compound & symmetry & method & result \\
\hline
LiCaTiF6 (lithium calcium titanium fluoride) & Cc & r2SCAN+U & n(Ti 3d) per atom summed over filled states 1.9; DOS-weighted average of E − E_VBM over occupied Ti 3d states -3.69 eV; n(F 2p) per atom summed over filled states 5.7; DOS-weighted average of E − E_VBM over occupied F 2p states -5.72 eV \\
Ti10CoAs5 & I422 & r²SCAN & n(As 4p) per atom summed over filled states 3.9; centre of gravity of the occupied As 4p states with respect to the Fermi energy -4.29 eV \\
Cu1 K1 S1 Se1 Te1 Ti1 & P2_1/m & r²SCAN & n(K 3p) per atom summed over filled states 6.0; DOS-weighted average of E − E_VBM over occupied K 3p states -14.79 eV; n(Cu 3d) per atom summed over filled states 9.7; DOS-weighted average of E − E_VBM over occupied Cu 3d states -2.70 eV; n(Ti 3d) per atom summed over filled states 2.7; DOS-weighted average of E − E_VBM over occupied Ti 3d states -3.07 eV \\
Na2InAcI6 (sodium indium actinium iodide) & R3 & r2SCAN+rVV10 & n(In 5s) per atom summed over filled states 2.0; DOS-weighted average of E − E_VBM over occupied In 5s states -2.51 eV; n(In 5p) per atom summed over filled states 0.9; n(Ac 6d) per atom summed over filled states 1.7; n(Ac 5f) per atom summed over filled states 0.5; DOS-weighted average of E − E_VBM over occupied Ac 5f states -2.41 eV \\
ordered BaPt3Sn0.5Ge0.5 & C2/m & r²SCAN & n(Ba 5p) per atom summed over filled states 6.0; centre of gravity of the occupied Ba 5p states with respect to the Fermi energy -13.36 eV; n(Pt 5d) per atom summed over filled states 9.2; centre of gravity of the occupied Pt 5d states with respect to the Fermi energy -3.09 eV; n(Sn 5s) per atom summed over filled states 1.4; centre of gravity of the occupied Sn 5s states with respect to the Fermi energy -8.36 eV \\
ε-HfH2 & - & r²SCAN & n(Hf 5d) per atom summed over filled states 3.2; centre of gravity of the occupied Hf 5d states with respect to the Fermi energy -3.84 eV; n(H 1s) per atom summed over filled states 1.1; centre of gravity of the occupied H 1s states with respect to the Fermi energy -7.12 eV \\
Tm3Ni6Si2 (thulium nickel silicide) & Im-3m & r²SCAN & n(Tm 5d) per atom summed over filled states 2.3; centre of gravity of the occupied Tm 5d states with respect to the Fermi energy -2.70 eV; n(Ni 3d) per atom summed over filled states 8.9; centre of gravity of the occupied Ni 3d states with respect to the Fermi energy -2.24 eV; n(Si 3p) per atom summed over filled states 3.2; centre of gravity of the occupied Si 3p states with respect to the Fermi energy -3.96 eV \\
S3 Sc6 Se2 & C2/m & r²SCAN & n(Sc 3d) per atom summed over filled states 2.0; centre of gravity of the occupied Sc 3d states with respect to the Fermi energy -2.99 eV; n(Se 4p) per atom summed over filled states 4.7; centre of gravity of the occupied Se 4p states with respect to the Fermi energy -5.11 eV; n(S 3p) per atom summed over filled states 4.7; centre of gravity of the occupied S 3p states with respect to the Fermi energy -5.82 eV \\
C2H3InO5 & I-42d & r2SCAN+rVV10 & n(In 5s) per atom summed over filled states 0.6; DOS-weighted average of E − E_VBM over occupied In 5s states -5.50 eV; n(In 5p) per atom summed over filled states 0.8; DOS-weighted average of E − E_VBM over occupied In 5p states -4.17 eV; n(H 1s) per atom summed over filled states 0.6; DOS-weighted average of E − E_VBM over occupied H 1s states -5.33 eV \\
C8H7BrO4 & P2_1/c & r2SCAN+rVV10 & n(Br 4p) per atom summed over filled states 4.9; DOS-weighted average of E − E_VBM over occupied Br 4p states -2.22 eV \\
Sc4BiSbN & Cmcm & r²SCAN & n(Sc 3d) per atom summed over filled states 1.8; centre of gravity of the occupied Sc 3d states with respect to the Fermi energy -2.48 eV; n(Bi 6s) per atom summed over filled states 1.6; centre of gravity of the occupied Bi 6s states with respect to the Fermi energy -11.97 eV; n(Bi 6p) per atom summed over filled states 4.0; centre of gravity of the occupied Bi 6p states with respect to the Fermi energy -3.45 eV \\
ScMnPt6 intermetallic & P4/mmm & r²SCAN & n(Sc 3d) per atom summed over filled states 1.9; centre of gravity of the occupied Sc 3d states with respect to the Fermi energy -3.12 eV; n(Mn 3d) per atom summed over filled states 5.5; centre of gravity of the occupied Mn 3d states with respect to the Fermi energy -2.88 eV; n(Pt 5d) per atom summed over filled states 9.0; centre of gravity of the occupied Pt 5d states with respect to the Fermi energy -3.42 eV \\
Zr5Ru6Zn & Immm & r²SCAN & n(Zr 4d) per atom summed over filled states 2.9; centre of gravity of the occupied Zr 4d states with respect to the Fermi energy -2.63 eV; n(Ru 4d) per atom summed over filled states 7.4; centre of gravity of the occupied Ru 4d states with respect to the Fermi energy -2.27 eV; n(Zn 3d) per atom summed over filled states 10; centre of gravity of the occupied Zn 3d states with respect to the Fermi energy -6.73 eV \\
C15H9BrClN2O3Re & P-1 & r2SCAN+rVV10 & n(N 2p) per atom summed over filled states 3.5; DOS-weighted average of E − E_VBM over occupied N 2p states -5.38 eV; n(H 1s) per atom summed over filled states 0.7; DOS-weighted average of E − E_VBM over occupied H 1s states -6.24 eV; n(Re 5d) per atom summed over filled states 5.7; DOS-weighted average of E − E_VBM over occupied Re 5d states -2.28 eV \\
Au2In3Al & P-4m2 & r²SCAN & n(Au 5d) per atom summed over filled states 9.5; centre of gravity of the occupied Au 5d states with respect to the Fermi energy -5.63 eV; n(In 5s) per atom summed over filled states 1.2; centre of gravity of the occupied In 5s states with respect to the Fermi energy -5.87 eV; n(In 5p) per atom summed over filled states 2.1; centre of gravity of the occupied In 5p states with respect to the Fermi energy -3.68 eV \\
Ga1 K1 P2 S7 & C2 & r²SCAN & n(S 3p) per atom summed over filled states 4.5; DOS-weighted average of E − E_VBM over occupied S 3p states -2.29 eV \\
Ba5Co5O14 (barium cobalt oxide) & C2 & r2SCAN+U & n(Ba 5p) per atom summed over filled states 5.9; DOS-weighted average of E − E_VBM over occupied Ba 5p states -10.80 eV; n(Co 3d) per atom summed over filled states 6.9; DOS-weighted average of E − E_VBM over occupied Co 3d states -3.56 eV; n(O 2p) per atom summed over filled states 5.1; DOS-weighted average of E − E_VBM over occupied O 2p states -2.44 eV \\
Ac2Pa2O7 (actinium protactinium oxide) & Fd-3m & r²SCAN & n(Pa 5f) per atom summed over filled states 1.6; DOS-weighted average of E − E_VBM over occupied Pa 5f states -3.40 eV; n(O 2p) per atom summed over filled states 4.6; DOS-weighted average of E − E_VBM over occupied O 2p states -5.44 eV \\
Zr10AlSnSb4 & I422 & r²SCAN & n(Sn 5p) per atom summed over filled states 3.0; centre of gravity of the occupied Sn 5p states with respect to the Fermi energy -3.20 eV; n(Sb 5s) per atom summed over filled states 1.5; centre of gravity of the occupied Sb 5s states with respect to the Fermi energy -10.28 eV; n(Sb 5p) per atom summed over filled states 3.6; centre of gravity of the occupied Sb 5p states with respect to the Fermi energy -3.68 eV \\
ScRh4Sn6 intermetallic & I-42m & r²SCAN & n(Sc 3d) per atom summed over filled states 1.6; centre of gravity of the occupied Sc 3d states with respect to the Fermi energy -2.12 eV; n(Rh 4d) per atom summed over filled states 8.5; centre of gravity of the occupied Rh 4d states with respect to the Fermi energy -3.08 eV; n(Sn 5s) per atom summed over filled states 1.4; centre of gravity of the occupied Sn 5s states with respect to the Fermi energy -8.00 eV \\
BaFe2Ga9 intermetallic & P6/mmm & r²SCAN & n(Ga 4p) per atom summed over filled states 2.1; centre of gravity of the occupied Ga 4p states with respect to the Fermi energy -3.72 eV \\
NaBi5Nb4O18 (sodium bismuth niobium oxide) & Cm & r²SCAN & n(O 2p) per atom summed over filled states 4.9; DOS-weighted average of E − E_VBM over occupied O 2p states -2.34 eV \\
FeSi-type PtGa & - & r²SCAN & n(Pt 5d) per atom summed over filled states 9.0; centre of gravity of the occupied Pt 5d states with respect to the Fermi energy -3.74 eV; n(Ga 4s) per atom summed over filled states 1.1; centre of gravity of the occupied Ga 4s states with respect to the Fermi energy -7.47 eV; n(Ga 4p) per atom summed over filled states 2.2; centre of gravity of the occupied Ga 4p states with respect to the Fermi energy -4.70 eV \\
BaPdPtAu3 intermetallic & P-6m2 & r²SCAN & n(Au 5d) per atom summed over filled states 9.7; centre of gravity of the occupied Au 5d states with respect to the Fermi energy -4.34 eV \\
Y2CoRhGa intermetallic & Imm2 & r²SCAN & n(Ga 4s) per atom summed over filled states 1.2; centre of gravity of the occupied Ga 4s states with respect to the Fermi energy -6.82 eV; n(Ga 4p) per atom summed over filled states 2.4; centre of gravity of the occupied Ga 4p states with respect to the Fermi energy -2.57 eV \\
Ir3Si7 (iridium silicide) & Im-3m & r²SCAN & n(Ir 5d) per atom summed over filled states 8.0; DOS-weighted average of E − E_VBM over occupied Ir 5d states -4.79 eV; n(Si 3p) per atom summed over filled states 2.7; DOS-weighted average of E − E_VBM over occupied Si 3p states -4.79 eV \\
K3La3CeS8 (potassium lanthanum cerium sulfide) & R-3m & r2SCAN+rVV10 & n(K 3p) per atom summed over filled states 6.0; DOS-weighted average of E − E_VBM over occupied K 3p states -12.29 eV; n(La 5d) per atom summed over filled states 1.7; n(La 4f) per atom summed over filled states 0.2; DOS-weighted average of E − E_VBM over occupied La 4f states -0.50 eV; n(Ce 5d) per atom summed over filled states 2.1 \\
Cs2KCoF6 & Immm & r2SCAN+U & n(F 2p) per atom summed over filled states 5.7; DOS-weighted average of E − E_VBM over occupied F 2p states -1.75 eV \\
Ag2InF6 (silver indium fluoride) & P4_2/mnm & r²SCAN & n(F 2p) per atom summed over filled states 5.6; centre of gravity of the occupied F 2p states with respect to the Fermi energy -3.96 eV \\
HgZnS2 & I-42d & r²SCAN & n(Hg 5d) per atom summed over filled states 10; DOS-weighted average of E − E_VBM over occupied Hg 5d states -6.34 eV; n(Zn 3d) per atom summed over filled states 10; DOS-weighted average of E − E_VBM over occupied Zn 3d states -6.28 eV; n(S 3p) per atom summed over filled states 5.1; DOS-weighted average of E − E_VBM over occupied S 3p states -2.66 eV \\
Cs2 O8 P2 Ti1 & P2_12_12_1 & r²SCAN & n(O 2p) per atom summed over filled states 5.0; DOS-weighted average of E − E_VBM over occupied O 2p states -2.41 eV \\
Ca2MnZn3Ge4 & P-4m2 & r²SCAN & n(Mn 3d) per atom summed over filled states 5.6; centre of gravity of the occupied Mn 3d states with respect to the Fermi energy -3.07 eV; n(Zn 3d) per atom summed over filled states 9.9; centre of gravity of the occupied Zn 3d states with respect to the Fermi energy -7.88 eV; n(Ge 4s) per atom summed over filled states 1.7; centre of gravity of the occupied Ge 4s states with respect to the Fermi energy -8.71 eV \\